Computed values

TaNbCN [P-1]
functional: PBEsol+DMFT
Sommerfeld parameter γ: 3.208 mJ/(mol K²)